First-principles data

[r2SCAN] C4HfZr4 in Cm: total spin moment = 0.00 μB/formula unit
[HSE06] Al7InN8 in Cm: total spin moment per formula unit = 0.00 μB